First-principles data

According to r²SCAN, interstitial Br in Sr7Nb6O21 [R-3] has a relaxation volume of one Br interstitial of 88.9 Å3 and a change in total magnetic moment of the cell on adding one Br atom of 0.00 μ_B.